DFT results

We ran r²SCAN+U on OsCrSr2O6 (space group Fm-3m) and found that its unit cell volume is 476.8 Å³ and its number of atoms in the cell is 40.